We ran r²SCAN on černýite (Cu2CdSnS4) (+3.6% axial strain in the [100] direction) and found that its lowest optical phonon at the zone centre (negative if imaginary) is 57.93 cm⁻¹.

When a defect pair of fluorine at the oxygen position and a titanium monovacancy in anatase TiO2 is calculated with HSE06 (remark: the host may rearrange around F_O–v_Ti(+2)), the net spin moment (charge +2) is 3 μB.